Calculated properties

AlVTe2O8 (P21/c) was studied in r2SCAN+rVV10 shifted to the HSE06 gap, where its threshold energy for direct absorption of 1 per micrometer equals 3.96 eV, its calculated absorption threshold measured from the band-gap energy equals 0.02 eV, its threshold energy for direct absorption of 10 per micrometer equals 4.53 eV, its α_dir(589 nm) equals 0.00 per μm and its ideal PCE at 0.5 μm absorber thickness (direct transitions only) equals 0.0 %. Within r2SCAN, Ba2Ni3Ga5 (Ibam) is found to have a nearest-neighbour bond length d(Ni–Ga) of 2.39 angstrom and a nearest-neighbour bond length d(Ba–Ga) of 3.28 angstrom.